DFT-r2SCAN gives InMnNi2 [#225] a 3d orbital population per Ni atom (occupied states) of 8.9, a DOS-weighted average of E − EF over occupied Ni 3d states of -2.09 eV, a 3d orbital population per Mn atom (occupied states) of 5.6, a DOS-weighted average of E − EF over occupied Mn 3d states of -3.05 eV, a 5s orbital population per In atom (occupied states) of 1.3 and a DOS-weighted average of E − EF over occupied In 5s states of -6.93 eV.
DFT-PBEsol predicts that ScNbRuFe [F-43m] (remark: without LO-TO splitting) has a highest phonon wavenumber at q = 0 (without LO–TO splitting) of 280 cm^-1.
PET-OMat-S (machine-learned potential) predicts that InRhMn2 [#216] (remark: not the ground state) has a G_VRH of 28.11 GPa, a modulus of elasticity (Hill average) of 79.27 GPa, an elastic stiffness c11 of 152.4 GPa, an elastic stiffness c12 of 144.2 GPa, an elastic stiffness c44 of 75.20 GPa and a νH of 0.410.
r2SCAN+rVV10 shifted to the HSE06 gap predicts that YTeAt [#59] has a refractive index n (λ → ∞) of 2.54, a high-frequency dielectric constant of 6.46, a n(589 nm) of 2.85, a double refraction at long wavelengths of 0.165, a birefringence at 589 nm of 0.335 and a direct absorption edge (α = 1 μm⁻¹) of 2.69 eV.
DD-RSH-CAM gives Hf at the Al position in Al7BN8 [#8] (site 4b at 0.34 0.24 0.17) a no-phonon line energy for hole trapping by the defect in charge state 0 of 4.36 eV, a Franck-Condon shift dFC for capture of a hole by a center of charge 0 of 1.11 eV, a ⟨ħω⟩ (h⁺ capture, initial q = 0) of 85 meV, a lower-bound Huang-Rhys factor for capture of a hole by the defect with charge 0 of 13.1, a classical activation barrier to radiationless hole capture at a centre of charge 0 of 2.37 eV and a PL peak position for radiative hole capture by the 0 charge state of 3.24 eV.
DFT-r2SCAN predicts that Te substituting for P (site 2 of 4) in Ga4NP2As [Cm] (1 in 12) has an energy of substitution of 1.61 eV.
DFT-r2SCAN predicts that AgMnY2C [#123] has a compression modulus of 92 GPa.
DFT-r2SCAN gives Mo3VTa [#63] a CIELAB lightness of 82, a CIE 1976 a* coordinate of 0.00, a colour coordinate b* of 0.00 and a C*ab of 0.00.
DFT-r2SCAN gives Ga3Pt2Sr3 [#63] a minimum Pt–Ga interatomic distance of 2.55 Å, a minimum Sr–Ga interatomic distance of 3.16 Å and a minimum Sr–Pt interatomic distance of 3.27 Å.
DFT-r2SCAN predicts that ordered HfSb0.25As0.5P0.25 [#187] has an atomic volume of 20.3 Å³/atom.
DFT-r2SCAN predicts that PbRb [#142] has a r2SCAN gap without SOC of 0.74 eV.
DFT-r2SCAN predicts that RuFe2Hf3 [#123] has a ⟨ε2^inter⟩ (800–2500 nm) of 33.
r2SCAN + SOC predicts that LiAsSe2 [Cc] (remark: The undoped crystal's own electrons and holes change the coefficient by 10 μV/K or more up to 10¹⁹ per cm³ at 900 K, and the second set's often at heavier doping and lower temperature too. Those values, of which some even have their sign reversed, hang on the gap, and on giving electrons and holes the same relaxation time. r2SCAN usually makes a gap too narrow. HSE06 gives these bands a gap of 1.21 eV) has an undoped thermopower at 600 K with ∇T along the direction of best electrical conduction of -562 μV/K, an undoped thermopower at 900 K with ∇T along the direction of best electrical conduction of -423 μV/K, a 600 K undoped thermopower along the axis of second-highest σ of -22 μV/K, a 900 K undoped thermopower along the axis of second-highest σ of -100 μV/K, a 600 K undoped thermopower along the axis of third-highest σ of 414 μV/K and a 900 K undoped thermopower along the axis of third-highest σ of 268 μV/K.
DFT-r2SCAN gives antiperovskite TlTi3C an unscreened Drude plasma frequency ħω_p of 2.35 eV, a lowest volume plasmon energy Ep of 9.54 eV, a solar absorptance of an opaque sample of 50 %, a visible light transmission (VLT) through a 10 nm film of 19 % and a ⟨ε2^inter⟩ (800–2500 nm) of 23.
DFT-r2SCAN gives MnCaGe [#129] (at 600 K) a lattice thermal conductivity κL of an individual 100 nm crystallite along the a axis of 3.0 W/(m·K), a grain-interior phonon thermal conductivity parallel to b at 100 nm grain size of 3.0 W/(m·K) and a single-grain lattice thermal conductivity κl (c axis, 100 nm grain) of 1.7 W/(m·K).
r2SCAN+rVV10 predicts that C10H11NO4S [#2] has a bulk/shear modulus ratio of 2.14, a compressional wave velocity of 3.19 km/s, a transverse acoustic velocity of 1.71 km/s, an average sound velocity of 1.91 km/s, a characteristic Debye temperature Θ of 266 K and a minimum lattice thermal conductivity of 0.80 W/(m·K).